Simulation summary

According to HSE06 with spin–orbit coupling, conduction electrons in MgZnSe2 in I-42d has a highest power factor over relaxation time (300 K) of 1.7 ×10¹⁰ W/(m K² s), a highest power factor over relaxation time (600 K) of 4.7 ×10¹⁰ W/(m K² s) and a highest power factor over relaxation time (900 K) of 8.4 ×10¹⁰ W/(m K² s).